Calculated properties

formula, symmetry, system, theory, remark, result
LaAl0.5Lu0.5O3/Sr0.5Pb0.5SnO3 on LaAl0.5Lu0.5O3(001), -, -, a dielectric-dependent hybrid + SOC, this method failed a lab check: barrier for electrons, conduction band lineup (Sr₀.₅Pb₀.₅SnO₃ measured from LaAl₀.₅Lu₀.₅O₃) -2.762 eV
Ni₂TaZr, "Amm2, orthorhombic", -, r²SCAN, -, E_form -0.29 eV/atom
Ru₃Zr₂GeSi₃, "Amm2, orthorhombic", fixed Zr₂Ru₃PdSi₃ cell, GGA-PBEsol, -, electronic density of states near the Fermi level (within about 0.2 eV) 0.488 states/eV per atom
Cs3(SeO4)2, C2, -, r²SCAN, -, net magnetic moment μ 0.08 μ_B/atom
HfCsI₃, "P6₃/mmc, hexagonal", -, GGA-PBEsol, -, ρ 6.152 g/cm^3; average nearest-neighbor distance 3.109 Å; lattice parameter a 8.467 Å; lattice parameter c 6.017 Å; mean bond length between the Hf site and its 8 nearest neighbours 2.947 Å
antiperovskite Mg3AsN, Pm-3m, -, r²SCAN, -, E_form -0.89 eV/atom
Ca₂SiS₄, "Pnma, orthorhombic", "Si on the S site (Si_S), defect on 8d at 0.17, 0.54, 0.27, under the growth conditions where it forms most easily", r2SCAN with HSE06 band edges, further charges may be stable, defect formation energy at the valence band maximum (q = -2) 10.24 eV
CuO, "P3m1, trigonal", -, r²SCAN, "doubtful: a missing or small moment may come from starting with too little spin, or none", electronic density of states near the Fermi level (within about 0.4 eV) 1.095 states/eV per atom
CuGeSiP₃, "Cm, monoclinic", -, HSE06 + SOC, -, intrinsic conductivity per relaxation time σ/τ at 300 K along the least conductive axis 0.00067 ×10¹⁸ per Ω m s; intrinsic conductivity per relaxation time σ/τ at 600 K along the least conductive axis 0.081 ×10¹⁸ per Ω m s; intrinsic conductivity per relaxation time σ/τ at 900 K along the least conductive axis 0.49 ×10¹⁸ per Ω m s
PuMgI₄, "P2/m, monoclinic", -, HSE, -, calculated E_g 0.42 eV
Zn₂AgPt, "P4/mmm, tetragonal", -, r²SCAN, -, ε_1 at 633 nm -9.4; imaginary part of the dielectric function at 633 nm 9.7
MnCaRbBr₅, "C2/c, monoclinic", -, r2SCAN+U+rVV10, -, m_e* (DOS) 0.97 m0; effective conduction band density of states (300 K) 2.4e+19 per cm³; splitting between the lowest CB and the next like-spin CB 0.03 eV; hole effective mass 4.0 m0; density-of-states mass m_d* for holes 3.6 m0; effective density of states in the valence band at 300 K 1.7e+20 per cm³
single-layer GeSe supported on Cu₃Au(111), -, -, r2SCAN+rVV10, -, unrelaxed W_sep 1.07 J/m^2; interlayer spacing at the contact 2.56 Å; contact work function 5.07 eV; shift of the vacuum level caused by the 2D overlayer -0.539 eV
HgKRb₂F₆, "P1̄, triclinic", -, r²SCAN, has imaginary modes; without LO-TO splitting, maximum zone-center phonon frequency (no LO-TO splitting) 458 cm-1
Np₂BaCs₂O₇, "I4/mmm, tetragonal", -, r2SCAN+U, -, nearest-neighbour Np–O distance 1.96 Å; nearest-neighbour Ba–O distance 2.94 Å; nearest-neighbour Cs–O distance 3.14 Å
ordered LiBr₀.₇₅Cl₀.₂₅, "Pmn2₁, orthorhombic", -, r²SCAN, -, average Bader charge of Li 0.90 e; average Bader charge of Br -0.89 e; average Bader charge of Cl -0.92 e
Cu₂EuGe₂, "I4/mmm, tetragonal", -, r²SCAN, -, percent a-axis strain at 1% volumetric strain 0.35; percentage change in lattice constant c for a volume change of 1% 0.30
YScMn2CSi2, Cm, "(010) surface, 9.2 Å film", optB88-vdW, -, net magnetic moment μ 0.38 μ_B/atom
CoScBN, "P4/nmm, tetragonal", "neutral Co on the Sc site (Co_Sc), supercell of 32 atoms", HSEsol, -, highest spin magnetic moment among all atomic sites 2.074 μ_B
Pd₅ZrSc₄, "P4/mmm, tetragonal", -, r²SCAN, -, volume per atom 18.0 Å³ per atom
NpPtCaO₆, "P3̄1c, trigonal", -, r²SCAN, -, effective density of states in the valence band at 300 K 1.3e+20 per cm³; energy offset ΔE to the next same-spin valence band 0.00 eV; E_VBM − E_VBM(opposite spin) 0.03 eV
PtTl₂Cl₆, "Fm3̄m, cubic", electron carriers, r2SCAN + SOC, -, highest power factor normalised by the relaxation time at 300 K 9.6 ×10¹⁰ W/(m K² s); highest power factor normalised by the relaxation time at 600 K 24 ×10¹⁰ W/(m K² s); highest power factor normalised by the relaxation time at 900 K 34 ×10¹⁰ W/(m K² s)
SrRhTeO6, P312, -, r²SCAN, -, maximum phonon frequency 700 cm-1; highest LO phonon frequency at Γ 696 cm-1; phonon band center 373 cm-1; Debye temperature θ_D from the average phonon frequency 716 K; largest phonon band gap 98 cm-1; zero-point vibrational energy (ZPVE) 69.4 meV atom⁻¹
BaSiTeO₆, "P312, trigonal", temperature: 600 K, r²SCAN, -, 50% quantile of the κ_L-weighted phonon frequency distribution 77 cm-1; 90% quantile of the κ_L-weighted phonon frequency distribution 251 cm-1